DFT results

monoclinic C11H9F2N3O2 in P21, #4 by r2SCAN+rVV10 => unit cell volume 517.9 Å³, number of atoms in the cell 54, volume per atom 9.590 Å³
rock-salt ZnO in Fm-3m, #225 by LDA => unit cell volume (Z = 4) 75.43 Å³, volume per atom 9.429 Å³
SrCaTi4O8 in Amm2 by r²SCAN => conventional cell volume 308.3 Å³, number of atoms in the cell 28
C40H60N2O6 in P-1 by rVV10 => unit cell volume 854.9 Å³, number of formula units Z 1, volume per atom 7.916 Å³
orthorhombic Bi4Se3O4 in Amm2, #38 by HSE => unit-cell volume 433.4 Å³, number of formula units Z 2
rhombohedral AlSr5 in R32, #155 by r²SCAN => volume of the conventional unit cell (hexagonal axes, Z = 3) 821.6 Å³
monoclinic Bi3RhRb in P21/m, #11 by r2SCAN+rVV10 => volume of the conventional unit cell (Z = 2) 324.9 Å³, volume per atom 32.49 Å³
monoclinic TaSb4 in C2/c, #15 by GGA-PBEsol => unit cell volume (20 atoms) 548.8 Å³
orthorhombic Zn5Sc6Si in Cmmm, #65 by r²SCAN => cell volume V (24 atoms) 439.2 Å³
rhombohedral Pb4MgS4Se in R3m, #160 by HSE => unit cell volume (hexagonal axes, Z = 3) 757.6 Å³
orthorhombic NiCoMg in Amm2, #38 by r²SCAN => conventional cell volume (24 atoms) 312.5 Å³, volume per atom 13.02 Å³
rhombohedral NiFe4 in R-3m, #166 by r²SCAN => cell volume V (hexagonal axes, Z = 3) 176.8 Å³
MoAu5 in C2/m by GGA-PBEsol => unit-cell volume (12 atoms) 200.6 Å³
alpha-GaCuO2 by SevenNet-0 (machine-learned potential) => unit cell volume (hexagonal axes, Z = 3) 136.1 Å³, volume per atom 11.34 Å³
monoclinic Mo2V3RbO14 in Cm, #8 by r²SCAN => unit cell volume 624.8 Å³, number of atoms in the cell 40
In4Ga3N7 in R3m by PET-OMat-S (machine-learned potential) => volume of the unit cell (hexagonal axes, Z = 3) 597.6 Å³, volume per atom 14.23 Å³
monoclinic Pb2Mg2S2TeSe in Pm, #6 by HSE => unit cell volume (8 atoms) 253.1 Å³
hexagonal GaPtTi in P63/mmc, #194 by PET-MAD-S 1.6 (machine-learned potential) => cell volume V (6 atoms) 91.03 Å³
orthorhombic FeMnZr in Imma, #74 by r²SCAN => unit cell volume 184.0 Å³, number of atoms in the cell 12
cubic Cu2NbMg in Fm-3m, #225 by HSE => volume of the unit cell 238.5 Å³, number of atoms in the cell 16, volume per atom 14.91 Å³
trigonal ZrTlCsF6 in P312, #149 by vdW-DF3-opt2 => unit cell volume (9 atoms) 205.2 Å³, volume per atom 22.80 Å³
trigonal Al4Se3SCl4 in P3m1, #156 by HSE06+D3 => unit cell volume (Z = 1) 311.7 Å³
Cu3AgIn5 in I-4m2 by r²SCAN => unit cell volume (18 atoms) 363.8 Å³
rhombohedral Sr2AsPS6 in R3, #146 by HSE06+D3(BJ) => unit cell volume (hexagonal axes) 728.4 Å³, number of atoms in the cell 30
trigonal ZnSe2 in P-3m1, #164 by PBE+D3(BJ) => unit cell volume 58.49 Å³, number of atoms in the cell 3
B2 GaCo in Pm-3m, #221 by r²SCAN => conventional cell volume 23.01 Å³, number of atoms in the cell 2
perovskite RbMnF3 in Pm-3m by CHGNet 0.3.0+D3(BJ) (machine-learned potential) => volume of the unit cell (Z = 1) 78.05 Å³
BaSrMgS2Br2 in Cmcm by r²SCAN => unit cell volume 791.4 Å³, number of formula units Z 4
monoclinic Sc5S6 in C2/m, #12 by r²SCAN => unit cell volume 420.6 Å³, number of atoms in the cell 22
Cs2BrCl in P4/mmm by optB88-vdW => unit cell volume (4 atoms) 147.8 Å³
orthorhombic Al5PtNiCo2Ru in Amm2, #38 by MACE-MPA-0 (machine-learned potential) => conventional cell volume 255.6 Å³, number of atoms in the cell 20, volume per atom 12.78 Å³
LuTaN2 in P63/mmc by MACE-MPA-0 (machine-learned potential) => unit cell volume 91.93 Å³, number of formula units Z 2